1. GaHf₃N in No. 63: r²SCAN shear modulus G 105 GPa, E 261 GPa
2. Sb₂TeI in No. 166: r²SCAN+rVV10 shear modulus G 13 GPa, E 32 GPa
3. GaLa₃ in No. 194: r²SCAN shear modulus G 17.9 GPa, E 46.6 GPa, Poisson's ratio 0.30, density 6.72 g/cm3, hydrostatic bulk modulus 39.5 GPa, A^U 0.45
4. BiYBa in No. 139: r²SCAN+rVV10 shear modulus G 18.6 GPa, E 47.7 GPa, Poisson's ratio 0.28, density 6.46 g/cm3, hydrostatic bulk modulus 36.9 GPa, A^U 0.80